DFT results

| compound | space group | method | result |
|---|---|---|---|
| TiPt6In | P4/mmm | DFT-r2SCAN | unit cell volume (8 atoms) 124.8 Å³; volume per atom 15.60 Å³ |
| B32 lithium aluminide | - | PBE+D4 | unit cell volume 248.5 Å³; number of formula units Z 8 |